* ZnCoF6 (R-3): r2SCAN+U magnetization M 0.0 Bohr magnetons per atom